{"formula": "CuI", "sg": "P-3m1", "xc": "r2SCAN+rVV10 shifted to the HSE06 gap", "direct-transition absorption onset at α = 1 × 10⁴ cm⁻¹ [eV]": 3.04, "calculated blueshift of the absorption onset from the bandgap [eV]": 0.09, "direct-transition absorption onset at α = 10 × 10⁴ cm⁻¹ [eV]": 3.95, "direct contribution to the absorption coefficient at 589 nm [per μm]": 0.00, "ideal solar conversion efficiency of a 0.5 micron thick PV cell without phonon-assisted absorption [%]": 4.1}
{"formula": "Na₃Ag₃ZnCl₈", "sg": "R-3m, no. 166", "xc": "r2SCAN shifted to the HSE06 gap", "direct-transition absorption onset at α = 1 × 10⁴ cm⁻¹ [eV]": 5.15, "calculated blueshift of the absorption onset from the bandgap [eV]": 0.91, "direct-transition absorption onset at α = 10 × 10⁴ cm⁻¹ [eV]": 6.09, "direct contribution to the absorption coefficient at 589 nm [per μm]": 0.00, "ideal solar conversion efficiency of a 0.5 micron thick PV cell without phonon-assisted absorption [%]": 0.0}
{"formula": "Rb₃Pb₂Br₃Cl₄", "sg": "Imm2, no. 44", "xc": "r2SCAN+rVV10 shifted to the HSE06 gap", "direct-transition absorption onset at α = 1 × 10⁴ cm⁻¹ [eV]": 3.08, "calculated blueshift of the absorption onset from the bandgap [eV]": 0.00, "direct-transition absorption onset at α = 10 × 10⁴ cm⁻¹ [eV]": 3.55, "direct contribution to the absorption coefficient at 589 nm [per μm]": 0.00, "ideal solar conversion efficiency of a 0.5 micron thick PV cell without phonon-assisted absorption [%]": 3.7}
{"formula": "MnFe(PO₄)₂", "sg": "Pmn2₁, no. 31", "xc": "r2SCAN+U shifted to the HSE06 gap", "direct-transition absorption onset at α = 1 × 10⁴ cm⁻¹ [eV]": 3.05, "calculated blueshift of the absorption onset from the bandgap [eV]": 0.00, "direct contribution to the absorption coefficient at 589 nm [per μm]": 0.00, "ideal solar conversion efficiency of a 0.5 micron thick PV cell without phonon-assisted absorption [%]": 3.4}
{"formula": "C₁₃H₁₀Br₂FNO", "sg": "P-1, no. 2", "xc": "r2SCAN+rVV10 shifted to the HSE06 gap", "direct-transition absorption onset at α = 1 × 10⁴ cm⁻¹ [eV]": 3.32, "calculated blueshift of the absorption onset from the bandgap [eV]": 0.07, "direct-transition absorption onset at α = 10 × 10⁴ cm⁻¹ [eV]": 3.40, "direct contribution to the absorption coefficient at 589 nm [per μm]": 0.00, "ideal solar conversion efficiency of a 0.5 micron thick PV cell without phonon-assisted absorption [%]": 2.1}
{"formula": "LaTiF₇", "sg": "P2₁/c, no. 14", "xc": "r2SCAN shifted to the HSE06 gap", "direct-transition absorption onset at α = 1 × 10⁴ cm⁻¹ [eV]": 6.77, "calculated blueshift of the absorption onset from the bandgap [eV]": 0.05, "direct-transition absorption onset at α = 10 × 10⁴ cm⁻¹ [eV]": 6.88, "direct contribution to the absorption coefficient at 589 nm [per μm]": 0.00, "ideal solar conversion efficiency of a 0.5 micron thick PV cell without phonon-assisted absorption [%]": 0.0}
{"formula": "Li3TaO4", "sg": "Pmn21", "xc": "r2SCAN shifted to the HSE06 gap", "direct-transition absorption onset at α = 1 × 10⁴ cm⁻¹ [eV]": 7.51, "calculated blueshift of the absorption onset from the bandgap [eV]": 0.49, "direct-transition absorption onset at α = 10 × 10⁴ cm⁻¹ [eV]": 7.71, "direct contribution to the absorption coefficient at 589 nm [per μm]": 0.00, "ideal solar conversion efficiency of a 0.5 micron thick PV cell without phonon-assisted absorption [%]": 0.0}
{"formula": "C6H8O4Zn", "sg": "P-1", "xc": "r2SCAN+rVV10 shifted to the HSE06 gap", "direct-transition absorption onset at α = 1 × 10⁴ cm⁻¹ [eV]": 7.01, "calculated blueshift of the absorption onset from the bandgap [eV]": 0.10, "direct-transition absorption onset at α = 10 × 10⁴ cm⁻¹ [eV]": 7.31, "direct contribution to the absorption coefficient at 589 nm [per μm]": 0.00, "ideal solar conversion efficiency of a 0.5 micron thick PV cell without phonon-assisted absorption [%]": 0.0}
{"formula": "Sr₂TeI₂", "sg": "P-3m1, no. 164", "xc": "r2SCAN+rVV10 shifted to the HSE06 gap", "direct-transition absorption onset at α = 1 × 10⁴ cm⁻¹ [eV]": 4.06, "calculated blueshift of the absorption onset from the bandgap [eV]": 0.55, "direct-transition absorption onset at α = 10 × 10⁴ cm⁻¹ [eV]": 4.16, "direct contribution to the absorption coefficient at 589 nm [per μm]": 0.00, "ideal solar conversion efficiency of a 0.5 micron thick PV cell without phonon-assisted absorption [%]": 0.0}
{"formula": "K₃PaSi₂O₈", "sg": "P-3m1, no. 164", "xc": "r2SCAN shifted to the HSE06 gap", "direct-transition absorption onset at α = 1 × 10⁴ cm⁻¹ [eV]": 4.85, "calculated blueshift of the absorption onset from the bandgap [eV]": 0.54, "direct-transition absorption onset at α = 10 × 10⁴ cm⁻¹ [eV]": 4.90, "direct contribution to the absorption coefficient at 589 nm [per μm]": 0.00, "ideal solar conversion efficiency of a 0.5 micron thick PV cell without phonon-assisted absorption [%]": 0.0}
{"formula": "Na2Gd2Ti3O10", "sg": "I4/mmm", "xc": "r2SCAN shifted to the HSE06 gap", "direct-transition absorption onset at α = 1 × 10⁴ cm⁻¹ [eV]": 4.55, "calculated blueshift of the absorption onset from the bandgap [eV]": 0.88, "direct-transition absorption onset at α = 10 × 10⁴ cm⁻¹ [eV]": 4.79, "direct contribution to the absorption coefficient at 589 nm [per μm]": 0.00, "ideal solar conversion efficiency of a 0.5 micron thick PV cell without phonon-assisted absorption [%]": 0.0}
{"formula": "Tl₃PbCd₂F₉", "sg": "P-3m1, no. 164", "xc": "r2SCAN shifted to the HSE06 gap", "direct-transition absorption onset at α = 1 × 10⁴ cm⁻¹ [eV]": 4.47, "calculated blueshift of the absorption onset from the bandgap [eV]": 0.06, "direct-transition absorption onset at α = 10 × 10⁴ cm⁻¹ [eV]": 5.68, "direct contribution to the absorption coefficient at 589 nm [per μm]": 0.00, "ideal solar conversion efficiency of a 0.5 micron thick PV cell without phonon-assisted absorption [%]": 0.0}
{"formula": "Ca2Pd(PO4)2", "sg": "C2/m", "xc": "r2SCAN shifted to the HSE06 gap", "direct-transition absorption onset at α = 1 × 10⁴ cm⁻¹ [eV]": 3.87, "calculated blueshift of the absorption onset from the bandgap [eV]": 0.19, "direct-transition absorption onset at α = 10 × 10⁴ cm⁻¹ [eV]": 5.09, "direct contribution to the absorption coefficient at 589 nm [per μm]": 0.00, "ideal solar conversion efficiency of a 0.5 micron thick PV cell without phonon-assisted absorption [%]": 0.2}
{"formula": "Na₄NiF₆", "sg": "R-3c, no. 167", "xc": "r2SCAN+U shifted to the HSE06 gap", "direct-transition absorption onset at α = 1 × 10⁴ cm⁻¹ [eV]": 6.60, "calculated blueshift of the absorption onset from the bandgap [eV]": 0.16, "direct-transition absorption onset at α = 10 × 10⁴ cm⁻¹ [eV]": 8.01, "direct contribution to the absorption coefficient at 589 nm [per μm]": 0.00, "ideal solar conversion efficiency of a 0.5 micron thick PV cell without phonon-assisted absorption [%]": 0.0}
{"formula": "KNa₃Cl₄", "sg": "Cmmm, no. 65", "xc": "r2SCAN+rVV10 shifted to the HSE06 gap", "direct-transition absorption onset at α = 1 × 10⁴ cm⁻¹ [eV]": 6.46, "calculated blueshift of the absorption onset from the bandgap [eV]": 0.02, "direct-transition absorption onset at α = 10 × 10⁴ cm⁻¹ [eV]": 7.15, "direct contribution to the absorption coefficient at 589 nm [per μm]": 0.00, "ideal solar conversion efficiency of a 0.5 micron thick PV cell without phonon-assisted absorption [%]": 0.0}
{"formula": "YAg3Cl6", "sg": "R-3", "xc": "r2SCAN+rVV10 shifted to the HSE06 gap", "direct-transition absorption onset at α = 1 × 10⁴ cm⁻¹ [eV]": 4.95, "calculated blueshift of the absorption onset from the bandgap [eV]": 0.49, "direct-transition absorption onset at α = 10 × 10⁴ cm⁻¹ [eV]": 5.22, "direct contribution to the absorption coefficient at 589 nm [per μm]": 0.00, "ideal solar conversion efficiency of a 0.5 micron thick PV cell without phonon-assisted absorption [%]": 0.0}
{"formula": "LiSrIBr₂", "sg": "P2₁/m, no. 11", "xc": "r2SCAN+rVV10 shifted to the HSE06 gap", "direct-transition absorption onset at α = 1 × 10⁴ cm⁻¹ [eV]": 5.43, "calculated blueshift of the absorption onset from the bandgap [eV]": 0.18, "direct-transition absorption onset at α = 10 × 10⁴ cm⁻¹ [eV]": 5.74, "direct contribution to the absorption coefficient at 589 nm [per μm]": 0.00, "ideal solar conversion efficiency of a 0.5 micron thick PV cell without phonon-assisted absorption [%]": 0.0}
{"formula": "C9H10ClCuNO3P", "sg": "P-1", "xc": "r2SCAN+rVV10 shifted to the HSE06 gap", "direct-transition absorption onset at α = 1 × 10⁴ cm⁻¹ [eV]": 3.57, "calculated blueshift of the absorption onset from the bandgap [eV]": 0.14, "direct-transition absorption onset at α = 10 × 10⁴ cm⁻¹ [eV]": 3.74, "direct contribution to the absorption coefficient at 589 nm [per μm]": 0.00, "ideal solar conversion efficiency of a 0.5 micron thick PV cell without phonon-assisted absorption [%]": 1.0}
{"formula": "NdOCl", "sg": "P4/nmm", "xc": "r2SCAN shifted to the HSE06 gap", "remark": "4f levels left out", "direct-transition absorption onset at α = 1 × 10⁴ cm⁻¹ [eV]": 6.70, "calculated blueshift of the absorption onset from the bandgap [eV]": 0.64, "direct-transition absorption onset at α = 10 × 10⁴ cm⁻¹ [eV]": 6.94, "direct contribution to the absorption coefficient at 589 nm [per μm]": 0.00, "ideal solar conversion efficiency of a 0.5 micron thick PV cell without phonon-assisted absorption [%]": 0.0}
{"formula": "Mg₂O(SO₄)", "sg": "C2/m, no. 12", "xc": "r2SCAN shifted to the HSE06 gap", "direct-transition absorption onset at α = 1 × 10⁴ cm⁻¹ [eV]": 6.87, "calculated blueshift of the absorption onset from the bandgap [eV]": 0.36, "direct-transition absorption onset at α = 10 × 10⁴ cm⁻¹ [eV]": 8.81, "direct contribution to the absorption coefficient at 589 nm [per μm]": 0.00, "ideal solar conversion efficiency of a 0.5 micron thick PV cell without phonon-assisted absorption [%]": 0.0}
{"formula": "MgSc₂HfO₆", "sg": "R3, no. 146", "xc": "r2SCAN shifted to the HSE06 gap", "direct-transition absorption onset at α = 1 × 10⁴ cm⁻¹ [eV]": 6.45, "calculated blueshift of the absorption onset from the bandgap [eV]": 0.07, "direct-transition absorption onset at α = 10 × 10⁴ cm⁻¹ [eV]": 6.51, "direct contribution to the absorption coefficient at 589 nm [per μm]": 0.00, "ideal solar conversion efficiency of a 0.5 micron thick PV cell without phonon-assisted absorption [%]": 0.0}
{"formula": "LaAlWO₆", "sg": "P312, no. 149", "xc": "r2SCAN shifted to the HSE06 gap", "direct-transition absorption onset at α = 1 × 10⁴ cm⁻¹ [eV]": 4.98, "calculated blueshift of the absorption onset from the bandgap [eV]": 0.38, "direct-transition absorption onset at α = 10 × 10⁴ cm⁻¹ [eV]": 5.19, "direct contribution to the absorption coefficient at 589 nm [per μm]": 0.00, "ideal solar conversion efficiency of a 0.5 micron thick PV cell without phonon-assisted absorption [%]": 0.0}
{"formula": "SrRh₂(P₂O₇)₂", "sg": "P-1, no. 2", "xc": "r2SCAN shifted to the HSE06 gap", "direct-transition absorption onset at α = 1 × 10⁴ cm⁻¹ [eV]": 3.74, "calculated blueshift of the absorption onset from the bandgap [eV]": 0.28, "direct-transition absorption onset at α = 10 × 10⁴ cm⁻¹ [eV]": 4.15, "direct contribution to the absorption coefficient at 589 nm [per μm]": 0.00, "ideal solar conversion efficiency of a 0.5 micron thick PV cell without phonon-assisted absorption [%]": 0.5}
{"formula": "Mg₃VO₄", "sg": "Cmmm, no. 65", "xc": "r2SCAN+U shifted to the HSE06 gap", "direct-transition absorption onset at α = 1 × 10⁴ cm⁻¹ [eV]": 4.67, "calculated blueshift of the absorption onset from the bandgap [eV]": 1.49, "direct-transition absorption onset at α = 10 × 10⁴ cm⁻¹ [eV]": 5.04, "direct contribution to the absorption coefficient at 589 nm [per μm]": 0.00, "ideal solar conversion efficiency of a 0.5 micron thick PV cell without phonon-assisted absorption [%]": 0.1}